Calculated properties

## C7HfTi6 (R-3m)
GFN1-xTB (tight binding) results
conventional cell volume (hexagonal axes, 42 atoms): 423.3 Å³

## TlThF5 (Amm2)
HSE06 hybrid DFT results
conventional cell volume: 258.9 Å³
number of atoms in the cell: 14

## AuGa5Ti2 (P4/mmm)
r2SCAN meta-GGA results
conventional cell volume: 125.4 Å³
number of atoms in the cell: 8

## wurtzite CdS
PET-OMat-S (machine-learned potential) results
conventional cell volume (Z = 2): 104.7 Å³
volume per atom: 26.17 Å³

## Cu2Li (P6/mmm)
GGA-PBE results
conventional cell volume (Z = 1): 38.80 Å³

## Al2GeMo2Si (P4mm)
r2SCAN meta-GGA results
conventional cell volume: 87.84 Å³
number of formula units Z: 1

## Ac4O4BrCl3 (I4mm)
r2SCAN meta-GGA results
conventional cell volume (24 atoms): 529.6 Å³

## AuKSe (Cmcm)
r2SCAN meta-GGA results
conventional cell volume: 360.2 Å³
number of formula units Z: 4

## BNaO3Sr (Pnma)
HSE06 hybrid DFT results
conventional cell volume: 293.0 Å³
number of atoms in the cell: 24

## AsFH4 (P63mc)
GGA-PBE results
remark: doubtful
conventional cell volume (12 atoms): 331.1 Å³

## F8GePb2 (C2/m)
GGA-PBEsol results
conventional cell volume (22 atoms): 341.2 Å³
volume per atom: 15.51 Å³

## CuGaLa (P-62m)
r2SCAN meta-GGA results
conventional cell volume (Z = 3): 187.2 Å³

## AgV2O5 (Pnma)
r2SCAN+U results
conventional cell volume: 441.6 Å³
number of formula units Z: 4

## monoclinic HfO2 (P21/c)
r2SCAN+rVV10 results
conventional cell volume: 137.0 Å³
number of atoms in the cell: 12

## Ba2Pd5Si4 (Cmce)
r2SCAN meta-GGA results
conventional cell volume (Z = 4): 882.2 Å³

## CaLiMg (I4mm)
DFT-LDA results
conventional cell volume (Z = 2): 152.6 Å³
volume per atom: 25.43 Å³

## HfNTi (P2/m)
GGA-PBEsol results
conventional cell volume: 81.67 Å³
number of atoms in the cell: 6

## AlLaO3 (R3m)
SevenNet-0+D3(BJ) (machine-learned potential) results
conventional cell volume (hexagonal axes): 201.2 Å³
number of formula units Z: 3

## Ag3CoO3 (P42/mnm)
PBE+U results
conventional cell volume: 411.3 Å³
number of atoms in the cell: 28
volume per atom: 14.69 Å³

## Ta3B4 (Immm)
r2SCAN meta-GGA results
conventional cell volume: 144.2 Å³
number of atoms in the cell: 14

## CsRbSSiTe2 (C2/m)
r2SCAN+rVV10 results
conventional cell volume (24 atoms): 938.2 Å³
volume per atom: 39.09 Å³

## CoN (F-43m)
HISS results
conventional cell volume (Z = 4): 72.92 Å³

## PbSnO2 (P21/m)
rev-vdW-DF2 results
conventional cell volume (Z = 2): 153.6 Å³
volume per atom: 19.20 Å³

## Cu3F12FeLi4 (P-1)
PBE+U results
conventional cell volume: 218.8 Å³
number of atoms in the cell: 20